Calculated properties

CuAmOTe (space group P4/nmm)
functional: DFT-r2SCAN
absorption of a small sphere in water (400 to 700 nm): 3.0 μm²/μm³
absorption of a small sphere in water (700 to 1350 nm): 9.3 μm²/μm³

SrSb4O6Br2 (space group I4/mmm)
functional: r²SCAN+D3(BJ)
density: 5.977 g/cm³
mean distance to the nearest neighbour: 2.330 Å
lattice constant a: 3.798 Å
lattice constant c: 31.98 Å
mean distance from the Sb site to its 4 nearest neighbours: 2.172 Å

Li₂Cu₂NpTe₄ (space group C2/m, #12)
functional: r²SCAN+rVV10
band centre from the Fermi level (filled shells, Te 5s): -11.06 eV
electrons per atom (filled shells, Te 5p): 4.6
band centre from the Fermi level (filled shells, Te 5p): -2.61 eV

LaRh₃Si₇ (space group R3̄c, #167)
functional: DFT-r2SCAN
absorption of a small sphere in water (400 to 700 nm): 7.6 μm²/μm³
absorption of a small sphere in water (700 to 1350 nm): 2.9 μm²/μm³

beta-MgCl2 (space group P-3m1)
functional: r²SCAN+rVV10
mean on site force constant (Mg): 99 N/m
mean on site force constant (Cl): 81 N/m

LaPtIn (space group Pnma, #62)
functional: DFT-r2SCAN
states at the Fermi level per eV per atom of its element (La 5d): 0.68
states at the Fermi level per eV per atom of its element (La 4f): 0.081
states at the Fermi level per eV per atom of its element (Pt 5d): 0.15
states at the Fermi level per eV per atom of its element (In 5s): 0.048
states at the Fermi level per eV per atom of its element (In 5p): 0.38

Hf₂SnC MAX phase
functional: r²SCAN+D4
volume: 17.2 Å³ per atom

SrCa₂Te₃ (space group Immm, #71), Li on the Ca site, at the chemical potential limit most favorable to the defect
functional: r²SCAN+rVV10 with HSE06 band edges
remark: further charges may be stable
formation energy with Fermi level at valence band top (charge +1): 1.72 eV
formation energy with Fermi level at valence band top (charge 0): 1.04 eV
formation energy with Fermi level at valence band top (charge -1): 1.24 eV

gray antimony (Sb), dilute Si impurity
functional: r²SCAN+rVV10
remark: it replaces Sb
heat of solution from its element: 0.69 eV
heat of solution at saturation: 0.69 eV
change of volume: -14.6 Å³ per solute atom

RbAs4O6I (space group P6/mmm)
functional: r²SCAN+rVV10
electron mass (in the ab plane): 0.43 m_e
electron mass (along c): 1.0 m_e

Ca₂SiSe₄ (space group Ama2, #40), for T = 300 K
functional: r²SCAN+rVV10
frequency below which heat is carried in 100 nm grains (50%): 59 cm-1
frequency below which heat is carried in 100 nm grains (90%): 226 cm-1

Ba₃Pd₄Au₄ (space group I4̄3m, #217)
functional: DFT-r2SCAN
interband ε2 (3 eV): 8.8
interband ε2 (5 eV): 5.2

MgHg₂SSe₂ (010) surface (space group Cmc2₁, #36), 10.9 Å thick film
functional: DFT (LDA)
calculated smallest direct gap: 0.930 eV

ordered Cs₀.₅Rb₀.₅BrF₂ (space group R3̄m, #166)
functional: PET-MAD-S 1.6 (machine-learned potential)
bulk modulus: 19 GPa

Dy₂Ni₂Al (space group Immm, #71)
functional: DFT-r2SCAN
unscreened plasma energy of free electrons: 3.95 eV
least unscreened plasma energy over polarisations: 2.85 eV
lowest plasmon: 14.53 eV
plasmonic quality −ε1/ε2 at 633 nm: 0.08
sunlight absorbed by an opaque piece: 39 %
daylight through a 10 nm film: 25 %

Tl₅AuBr₈ (space group I4̄, #82)
functional: r²SCAN+rVV10
volume: 32.6 Å³ per atom

CsCl-type GdAu
functional: DFT-r2SCAN
energy of formation: -0.84 eV per atom

half-Heusler ThNiSn
functional: Boltzmann equation in r²SCAN
share of the lattice thermal conductivity that is tunnelling between modes at 300 K by the Boltzmann equation in r2SCAN: 1.76 %
ratio of the best direction's lattice thermal conductivity to the worst's at 300 K by the Boltzmann equation in r2SCAN: 1.00
lattice thermal conductivity in its worst direction at 300 K by the Boltzmann equation in r2SCAN: 6.58 W/(m K)
mean width of the phonons, as a share of their frequency, at 300 K by the Boltzmann equation in r2SCAN: 1.20 %
mean lattice thermal conductivity in r2SCAN at 300 K: 6.6 W/(m K)

Y₆Mg₂₃As (space group Fm3̄m, #225)
functional: DFT-r2SCAN
absorption of a small sphere in water (400 to 700 nm): 15 μm²/μm³
absorption of a small sphere in water (700 to 1350 nm): 4.1 μm²/μm³

perovskite CaSnO₃, p-type carriers
functional: r²SCAN + spin-orbit coupling
Seebeck coefficient at 300 K (doping 1e+18 per cm³): 723 μV/K
Seebeck coefficient at 300 K (doping 1e+19 per cm³): 525 μV/K
Seebeck coefficient at 300 K (doping 1e+20 per cm³): 329 μV/K
Seebeck coefficient at 300 K (doping 1e+21 per cm³): 147 μV/K

a-Te₆₇Ge₂₆Si₇
functional: r²SCAN+rVV10
remark: a learned potential made the glass
harmonic heat capacity (500 K): 0.231 J/(g K)
harmonic heat capacity (600 K): 0.232 J/(g K)

La2Pt2Sn (space group P4/mbm)
functional: DFT-r2SCAN
remark: metallic, and in good metals electrons carry most of the heat
bulk over shear modulus: 2.86
longitudinal sound speed: 3.57 km/s
transverse sound speed: 1.74 km/s
mean sound speed: 1.96 km/s
Debye temperature: 200 K
minimum lattice thermal conductivity: 0.46 W/(m K)

TiS₃ (space group P2₁/m, #11)
functional: r²SCAN+rVV10
energy of formation: -1.17 eV per atom

Sr₅Al₉ (space group R3̄m, #166)
functional: DFT-r2SCAN
plasma energy (a): 3.8 eV
plasma energy (c): 1.4 eV